* Al5AsSb4 in R3m: PBEsol unit-cell volume (hexagonal axes, 30 atoms) 836.4 Å³, volume per atom 27.88 Å³
* Ge3C5 in P-43m: rSCAN unit cell volume (Z = 1) 81.47 Å³
* SnI2 in P3m1: LDA volume of the conventional unit cell 344.1 Å³, number of atoms in the cell 9, volume per atom 38.24 Å³
* La4Pa3ZrN8 in R-3m: r2SCAN unit cell volume (hexagonal axes) 774.2 Å³, number of atoms in the cell 48
* CsRbHgTe in P-43m: r2SCAN conventional cell volume 684.9 Å³, number of formula units Z 4
* CaMgSb in I4/mmm: BEEF-vdW volume of the unit cell (Z = 4) 328.7 Å³
* Ga2AsCl in Pmn21: PET-OMAD-S (machine-learned potential) volume of the conventional unit cell (8 atoms) 167.9 Å³
* Rb2NbI6 in Fm-3m: PBEsol unit-cell volume (Z = 4) 1417 Å³, volume per atom 39.37 Å³
* Pb2TiTaO6 in P4/mmm: AM05 unit cell volume 126.5 Å³, number of atoms in the cell 10
* NaHSe in Ama2: PET-MAD-S 1.6 (machine-learned potential) unit cell volume 298.5 Å³, number of atoms in the cell 12, volume per atom 24.87 Å³
* Hg2Mg2S3Te in P4mm: PBEsol volume of the unit cell (8 atoms) 176.2 Å³, volume per atom 22.02 Å³
* HfZrIr2Co2Cd2 in P-4m2: MACE-MPA-0 (machine-learned potential) conventional cell volume 131.1 Å³, number of atoms in the cell 8, volume per atom 16.38 Å³
* Tb2Ir2Pb in C2/c: r2SCAN conventional cell volume 442.2 Å³, number of atoms in the cell 20, volume per atom 22.11 Å³
* Mg4CuSe5 in Immm: PBEsol volume of the unit cell (20 atoms) 389.0 Å³, volume per atom 19.45 Å³
* NaZnF3 in Pnma: PBEsol unit cell volume (20 atoms) 234.3 Å³
* MgPt6B3 in Cm: r2SCAN volume of the unit cell (20 atoms) 273.6 Å³, volume per atom 13.68 Å³
* WNi5PtCu5 in Cm: r2SCAN cell volume 281.7 Å³, number of atoms in the cell 24
* Cd3PSb in Pmm2: PET-OMat-S (machine-learned potential) unit cell volume (Z = 1) 140.1 Å³
* CaGa2 in P6/mmm: PBE+D3(BJ) volume of the conventional unit cell (3 atoms) 63.33 Å³, volume per atom 21.11 Å³
* TiPdZn6 in C2/m: PBEsol conventional cell volume (16 atoms) 226.7 Å³
* LiGaO2 in Pna21: r2SCAN+rVV10 volume of the unit cell (Z = 4) 169.8 Å³
* Cd2STe in P3m1: PET-OMat-S (machine-learned potential) volume of the unit cell (12 atoms) 372.2 Å³
* Ti5N6 in P-4m2: r2SCAN unit-cell volume 469.0 Å³, number of atoms in the cell 44
* Y6RuO12 in R-3: r2SCAN volume of the unit cell (hexagonal axes, 57 atoms) 765.5 Å³